CHGNet 0.3.0 (machine-learned potential) gives CaMg2N2 [P-3m1] a conventional cell volume of 67.48 Å³ and a number of formula units Z of 1. PET-MAD-S 1.6 (machine-learned potential) gives Al3Ga2P4Sb [Cm] a unit cell volume of 438.9 Å³, a number of atoms in the cell of 20 and a volume per atom of 21.95 Å³. r2SCAN predicts that AgSbSe [Pnma] has a cell volume (12 atoms) of 354.1 Å³ and a volume per atom of 29.51 Å³. r2SCAN predicts that Na3H2F [I4/mmm] has a volume of the unit cell (Z = 2) of 156.9 Å³. PBEsol gives HfSc2PdCu2Zn3 [Amm2] a unit cell volume (Z = 2) of 286.7 Å³ and a volume per atom of 15.93 Å³. SevenNet-0 (machine-learned potential) predicts that Ag2LiAsSe4 [I-4] has a cell volume of 417.5 Å³ and a number of formula units Z of 2. HSE06 gives BeAl2SiN4 [I-42m] a unit cell volume of 149.8 Å³ and a number of atoms in the cell of 16. HSE06 gives Li2Ba2PSb [P-6m2] a cell volume V of 171.2 Å³ and a number of atoms in the cell of 6. PET-MAD-S 1.6 (machine-learned potential) gives Ba3Zn4Ge2 [C2/m] a conventional cell volume of 499.9 Å³, a number of atoms in the cell of 18 and a volume per atom of 27.77 Å³. MACE-MPA-0 (machine-learned potential) predicts that NiPd3Ge4 [Pm] has a unit cell volume (8 atoms) of 126.4 Å³. PET-MAD-S 1.6 (machine-learned potential) predicts that Ag3TlGa2Se6 [I-4] has a unit cell volume of 1259 Å³, a number of formula units Z of 4 and a volume per atom of 26.24 Å³. r2SCAN gives Zr2CAl MAX phase [P63/mmc] a unit-cell volume (Z = 2) of 139.2 Å³. GFN1-xTB (tight binding) gives wurtzite InAs [P63mc] a cell volume (4 atoms) of 112.4 Å³. mBEEF gives MgAg2SiS4 [P-42m] a unit cell volume (Z = 1) of 175.3 Å³. r2SCAN predicts that FeNiAl2 [P4/mmm] has a volume of the conventional unit cell of 47.56 Å³ and a number of formula units Z of 1. PBEsol predicts that MgGeO3 ilmenite has a volume of the unit cell (hexagonal axes) of 293.7 Å³ and a number of formula units Z of 6. r2SCAN gives InGa2BSb4 [Pm] a unit cell volume of 220.0 Å³ and a number of formula units Z of 1. PBEsol predicts that GaAl3As3Sb [P3m1] has a cell volume (8 atoms) of 194.4 Å³ and a volume per atom of 24.30 Å³. r2SCAN predicts that Ta4ZnB [P4/nbm] has a unit cell volume (Z = 2) of 180.2 Å³. r2SCAN predicts that Nb3Zn [Pm-3n] has a volume of the unit cell (Z = 2) of 136.6 Å³. vdW-DF3-opt2 predicts that Ta3Te2 [I4/mmm] has a unit cell volume (10 atoms) of 223.5 Å³. r²SCAN+rVV10 gives Li2ZnO2 [P63/mmc] a volume of the conventional unit cell of 94.60 Å³ and a number of formula units Z of 2. r2SCAN predicts that MgBeSi2AsP3 [P1] has a cell volume of 154.3 Å³ and a number of atoms in the cell of 8. PBE+D3(BJ) predicts that Ga3AlSb4 [P3m1] has a volume of the conventional unit cell (8 atoms) of 231.0 Å³ and a volume per atom of 28.87 Å³. r2SCAN predicts that Na3GdO3 [I4132] has a unit cell volume of 896.6 Å³ and a number of atoms in the cell of 56. PBEsol gives Zn5Se2Te3 [I-4m2] a cell volume of 512.4 Å³ and a number of formula units Z of 2. PBEsol predicts that Ba3SrFe2Se9 [P3m1] (remark: not the ground state) has a volume of the unit cell of 417.4 Å³, a number of atoms in the cell of 15 and a volume per atom of 27.82 Å³. PBE+D3(BJ) predicts that HfSn2Se6 [C2/m] has a unit cell volume (18 atoms) of 456.0 Å³. PBE gives Mg3CdSe4 [P-43m] a unit cell volume of 220.7 Å³ and a number of formula units Z of 1. r2SCAN predicts that CdBe3Te4 [I-42m] has a cell volume V (16 atoms) of 407.4 Å³. SevenNet-0 (machine-learned potential) predicts that SiSn [Cm] has a cell volume of 547.7 Å³, a number of atoms in the cell of 20 and a volume per atom of 27.38 Å³. PBEsol gives Rb2Na2TiSe4 [C222] a unit cell volume of 605.8 Å³, a number of formula units Z of 2 and a volume per atom of 33.65 Å³.